DFT results

Mg₂ZrS₄ in No. 91 / DFT-HSE06 / calculated least direct gap 2.40 eV / calculated band gap with spin-orbit coupling 2.37 eV
CsTlGeO₂Se in No. 2 / r²SCAN+rVV10 / mean Bader charge (Cs) 0.85 e / mean Bader charge (Tl) 0.59 e / mean Bader charge (Ge) 1.98 e / mean Bader charge (O) -1.29 e / mean Bader charge (Se) -0.84 e
Ba₂Pd(PO₄)₂(201̄) slab in No. 12, top layer Ba, then O, from the bulk band edges / DFT-r2SCAN / surface electron affinity 2.3 eV
ScTiZnGa in No. 216 / DFT-r2SCAN / electrons per atom (filled shells, Ga 4s) 1.3 / band centre from the Fermi level (filled shells, Ga 4s) -6.98 eV / electrons per atom (filled shells, Ga 4p) 2.9 / band centre from the Fermi level (filled shells, Ga 4p) -2.75 eV